Simulation summary

Formula & Symmetry & Method & Remark & Result \\
\hline
Ta2PtSe6 & C2/m & r2SCAN+rVV10 & - & elastic constant C11 42.4 GPa; elastic constant C12 12.0 GPa; elastic constant C13 18.5 GPa; elastic constant C22 153 GPa; elastic constant C23 29.9 GPa; elastic constant C33 151 GPa \\
La₂CuPtO₆ & P2₁/m & r²SCAN & - & elastic constant C11 302 GPa; elastic constant C12 97.6 GPa; elastic constant C13 105 GPa; elastic constant C22 314 GPa; elastic constant C23 104 GPa; elastic constant C33 223 GPa \\
VNi₄Cu₃ & I4/mmm & r²SCAN & - & elastic constant C11 264 GPa; elastic constant C12 171 GPa; elastic constant C13 176 GPa; elastic constant C33 252 GPa; elastic constant C44 116 GPa; elastic constant C66 122 GPa \\
MgBeSe₂ & Cm & r²SCAN & - & elastic constant C46 8.0 GPa \\
Tl₂BaP₄O₁₂ & I4̄ & r²SCAN & - & elastic constant C16 -2.6 GPa \\
LiZnPO₄·H₂O & Pna2₁ & r²SCAN & - & elastic constant C11 83.4 GPa; elastic constant C12 44.1 GPa; elastic constant C13 12.6 GPa; elastic constant C22 64.3 GPa; elastic constant C23 20.5 GPa; elastic constant C33 64.2 GPa \\
La6AgIn & I4/mmm & r²SCAN & - & elastic constant C11 63.9 GPa; elastic constant C12 19.4 GPa; elastic constant C13 29.6 GPa; elastic constant C33 49.6 GPa; elastic constant C44 21.1 GPa; elastic constant C66 14.2 GPa \\
SrAu₂Sn & P6₃/mmc & r²SCAN & - & elastic constant C11 100 GPa; elastic constant C12 58.4 GPa; elastic constant C13 38.2 GPa; elastic constant C33 49.1 GPa; elastic constant C44 25.7 GPa \\
yttrium pentaborate & P2₁/c & r²SCAN & - & elastic constant C46 23.9 GPa \\
Mn₂Pd₃Au₆ & C2/m & r²SCAN & - & elastic constant C44 55.8 GPa; elastic constant C55 39.7 GPa; elastic constant C66 55.2 GPa; elastic constant C15 -13.0 GPa; elastic constant C25 -1.0 GPa; elastic constant C35 15.2 GPa \\
InAlSe₃ & Cmc2₁ & r2SCAN+rVV10 and r2SCAN & - & elastic constant C11 97.9 GPa; elastic constant C12 18.5 GPa; elastic constant C13 26.9 GPa; elastic constant C22 35.5 GPa; elastic constant C23 10.8 GPa; elastic constant C33 107 GPa \\
V12RuSi3 & Pmmm & r²SCAN & - & elastic constant C44 92.0 GPa; elastic constant C55 97.2 GPa; elastic constant C66 89.4 GPa \\
vendidaite (Al₂(SO₄)(OH)₃Cl·6H₂O) & - & r2SCAN+rVV10 & - & elastic constant C11 91.6 GPa; elastic constant C12 28.2 GPa; elastic constant C13 29.3 GPa; elastic constant C22 70.2 GPa; elastic constant C23 38.9 GPa; elastic constant C33 80.4 GPa \\
PrRe4Si2 & Cmmm & r²SCAN & - & elastic constant C44 128 GPa; elastic constant C55 151 GPa; elastic constant C66 131 GPa \\
TaRhSi & Pnma & r²SCAN & - & elastic constant C11 397 GPa; elastic constant C12 201 GPa; elastic constant C13 155 GPa; elastic constant C22 367 GPa; elastic constant C23 189 GPa; elastic constant C33 449 GPa \\
Sc5NiPt4 & P4/mmm & r²SCAN & - & elastic constant C11 190 GPa; elastic constant C12 119 GPa; elastic constant C13 119 GPa; elastic constant C33 193 GPa; elastic constant C44 52.7 GPa; elastic constant C66 55.0 GPa \\
La₂SnO₅ & Pbam & r²SCAN & - & elastic constant C44 80.9 GPa; elastic constant C55 74.6 GPa; elastic constant C66 50.5 GPa \\
Mg5Ag5Zn2 & R-3m & r²SCAN & - & elastic constant C11 122 GPa; elastic constant C12 59.4 GPa; elastic constant C13 34.4 GPa; elastic constant C33 133 GPa; elastic constant C44 17.4 GPa; elastic constant C14 9.3 GPa \\
PrAlO3 & Pm-3m & r²SCAN & - & elastic constant C11 379 GPa; elastic constant C12 136 GPa; elastic constant C44 177 GPa \\
CuC₁₀N₄H₄S₄Cl₂ & P1̄ & r2SCAN+rVV10 & - & elastic constant C11 21.3 GPa; elastic constant C12 11.0 GPa; elastic constant C13 15.1 GPa; elastic constant C22 38.0 GPa; elastic constant C23 15.6 GPa; elastic constant C33 62.9 GPa \\
CsCuCrF₆ & Imma & r2SCAN+U & elastically unstable & elastic constant C11 112 GPa; elastic constant C12 40.8 GPa; elastic constant C13 33.8 GPa; elastic constant C22 124 GPa; elastic constant C23 42.8 GPa; elastic constant C33 77.6 GPa \\
Y6ZnGe2S14 & P3 & r²SCAN & - & elastic constant C11 116 GPa; elastic constant C12 43.5 GPa; elastic constant C13 54.8 GPa; elastic constant C33 63.5 GPa; elastic constant C44 42.1 GPa; elastic constant C14 4.0 GPa \\
Tl₂CoBr₄ & P2₁/m & r2SCAN+U+rVV10 & - & elastic constant C11 25.9 GPa; elastic constant C12 8.8 GPa; elastic constant C13 14.6 GPa; elastic constant C22 30.3 GPa; elastic constant C23 11.0 GPa; elastic constant C33 35.9 GPa \\
SrMnZnP & P4/nmm & r2SCAN+rVV10 & - & elastic constant C11 99.1 GPa; elastic constant C12 21.5 GPa; elastic constant C13 23.6 GPa; elastic constant C33 89.8 GPa; elastic constant C44 6.6 GPa; elastic constant C66 27.5 GPa \\